DFT results

A neutral Pb vacancy defect (Vac_Pb) in KPb2BiSe4 [C2/m] (Pb-rich conditions) was studied in r2SCAN+rVV10, where its energy of formation equals 2.8 eV. CrTeI [P3m1] was studied in r2SCAN+rVV10 shifted to the HSE06 gap, where its calculated offset of the absorption onset above the band gap equals 0.78 eV, its threshold energy for direct absorption of 10 per micrometer equals 1.87 eV, its absorption coefficient at 589 nm from direct transitions equals 19 per μm and its ideal solar cell efficiency for a 0.5 μm thick absorber with direct absorption only equals 12.5 %. melt-quenched amorphous Si0.72Ca0.18B0.1O0.438N0.888 was studied in r2SCAN with HSE06's shift (remark: a learned potential made the glass), where its calculated optical band gap (Tauc) equals 4.664 eV and its refractive index n at λ = 633 nm equals 1.891. K2ErPuTe4 [P2/m] was studied in r2SCAN+rVV10, where its effective hole mass along a direction 3° from the a axis equals 0.33 m_0, its hole effective mass along b equals 1.1 m_0 and its hole effective mass at 3° from the normal to the ab plane equals 4.4 m_0. Within r2SCAN+rVV10, tin sesquiselenide [P-3m1] is found to have a N(E_F) of 0.32 per eV per atom. Within DFT-r2SCAN, silica [C222] is found to have an incompressibility K of 18.8 GPa. When SiO2 (amorphous, fused quartz) is measured, the bulk modulus is 36.9 GPa (293 K). Within r2SCAN with HSE06 band edges, substitutional N on the P site (N_P) in sodium monophosphide [P212121] (Wyckoff site 4a, x = 0.11, y = 0.56, z = 0.53) is found to have a (+/0) charge transition level above the VBM of 0.15 eV, a donor ionization energy (+/0) of 1.40 eV, an acceptor ionization energy (0/-) of 1.36 eV and a (0/-) charge transition level below the CBM of 0.19 eV. HgS2O6F2 [P-3] was studied in r2SCAN+rVV10, where its F 2p PDOS per atom integrated over occupied states equals 5.4 and its normalized first moment of the occupied F 2p projected density of states about the VBM equals -5.07 eV.